First-principles data

PET-MAD-S 1.6 (machine-learned potential) gives LaNiAs2 (P4/nmm) a volume of the unit cell (Z = 2) of 162.4 Å³. DFT (PBEsol) predicts that AgInPt3O8 (R3m) has a volume of the conventional unit cell (hexagonal axes, Z = 3) of 494.2 Å³. MACE-MPA-0 (machine-learned potential) gives Fe4ZnGa (C2/m) a unit-cell volume of 150.8 Å³ and a number of formula units Z of 2. DFT-LDA gives ordered Mg0.5Zn0.5O (R3m) a unit cell volume (hexagonal axes, 12 atoms) of 136.5 Å³. r2SCAN meta-GGA gives Sc2TiB5 (Cmcm) a volume of the conventional unit cell of 325.4 Å³ and a number of atoms in the cell of 32. HSE06 hybrid DFT predicts that GaAs (P63/mmc) has a cell volume V (Z = 2) of 76.06 Å³. PET-MAD-S 1.6 (machine-learned potential) predicts that Hf2TiC3 (P-3m1) has a volume of the conventional unit cell of 70.53 Å³ and a number of atoms in the cell of 6. MACE-MPA-0 (machine-learned potential) gives BaSrRu2Ir2O12 (C2) a volume of the conventional unit cell of 548.5 Å³ and a number of formula units Z of 2. PET-MAD-S 1.6 (machine-learned potential) gives V4SnB2Se (P-6m2) a volume of the conventional unit cell (8 atoms) of 106.1 Å³. r²SCAN+rVV10+SOC gives FeGa2Si (P63/mmc) a unit cell volume of 106.7 Å³ and a number of atoms in the cell of 8. r2SCAN meta-GGA gives HgZnSSe (P63mc) a unit cell volume of 194.3 Å³ and a number of formula units Z of 2. r²SCAN+U predicts that ScTi3O8 (P-1) has a conventional cell volume of 288.5 Å³ and a number of formula units Z of 2. SCAN gives body-centered cubic aluminum a conventional cell volume (2 atoms) of 33.42 Å³. MACE-MPA-0 (machine-learned potential) gives KRbS (P63/mmc) a volume of the unit cell of 194.2 Å³, a number of formula units Z of 2 and a volume per atom of 32.36 Å³. r²SCAN+rVV10 predicts that Cs2GeP2 (Ibam) has a unit cell volume of 671.6 Å³ and a number of atoms in the cell of 20. DFT (PBE) predicts that Pb3ZrNb2O9 (Pmm2) has a cell volume V (Z = 1) of 211.3 Å³. DFT (PBEsol) predicts that Ti2Mo3 (R-3m) has a unit cell volume (hexagonal axes) of 230.0 Å³ and a number of atoms in the cell of 15. r2SCAN meta-GGA predicts that Ca3Y3MnS8 (R-3m) has a conventional cell volume (hexagonal axes) of 1034 Å³ and a number of formula units Z of 3. HSE06 hybrid DFT gives B3Al2N3P2 (R3m) a unit-cell volume (hexagonal axes) of 303.3 Å³, a number of atoms in the cell of 30 and a volume per atom of 10.11 Å³. HSEsol predicts that cubic indium nitride has a unit cell volume (8 atoms) of 121.0 Å³. r²SCAN+rVV10 predicts that indium(III) sulfide (In2S3) (R-3c) has a volume of the conventional unit cell (hexagonal axes, Z = 6) of 661.5 Å³. r2SCAN meta-GGA gives V2CN (P63/mmc) a unit cell volume (Z = 2) of 70.64 Å³. DFT-LDA predicts that ordered PbS0.8Te0.2 (I4/m) has a cell volume V (20 atoms) of 521.0 Å³. r2SCAN meta-GGA predicts that HfPtNi2Al4 (R3m) has a unit cell volume (hexagonal axes, Z = 3) of 351.0 Å³. DFT (PBEsol) predicts that InAl3As3P (Cm) has a cell volume of 373.7 Å³, a number of atoms in the cell of 16 and a volume per atom of 23.36 Å³. r2SCAN meta-GGA gives eulytine (bismuth orthosilicate) a cell volume of 1097 Å³ and a number of formula units Z of 4. r2SCAN meta-GGA predicts that β-barium hexafluorozirconate has a unit-cell volume of 480.0 Å³ and a number of formula units Z of 4. r2SCAN meta-GGA gives CaLaGdCu6 (P63/mmc) a cell volume V of 350.0 Å³, a number of atoms in the cell of 18 and a volume per atom of 19.44 Å³. r2SCAN meta-GGA predicts that Ag2HgSiTe4 (I-42m) has a conventional cell volume (Z = 2) of 505.3 Å³. DFT (PBEsol) gives In3Bi3Se7S (R3m) a unit cell volume (hexagonal axes) of 1239 Å³ and a number of formula units Z of 3. DFT-LDA gives BaSr (Cmmm) a cell volume V of 202.6 Å³ and a number of formula units Z of 2. optB88-vdW gives 2H-niobium disulfide a unit cell volume of 120.2 Å³, a number of atoms in the cell of 6 and a volume per atom of 20.04 Å³.